Within r2SCAN + SOC, holes in TmAgTe2 (P-421m) (remark: The undoped crystal's own electrons and holes change the coefficient by 10 μV/K or more up to 10¹⁸ per cm³ at 900 K, and the second set's often at heavier doping and lower temperature too. Those values hang on the gap, and on giving electrons and holes the same relaxation time. r2SCAN usually makes a gap too narrow. In the DFT code and without spin-orbit coupling, HSE06 gives these bands a gap of 1.40 eV) is found to have a highest power factor over relaxation time (with a coefficient of at least 100 microvolt per K, 300 K) of 5.3 ×10¹⁰ W/(m K² s) and a highest power factor over relaxation time (with a coefficient of at least 100 microvolt per K, 600 K) of 19 ×10¹⁰ W/(m K² s).